First-principles data

[GGA-PBEsol] Pb2HfZrO6 [Fm-3m]: volume of the unit cell (40 atoms) = 563.6 Å³, volume per atom = 14.09 Å³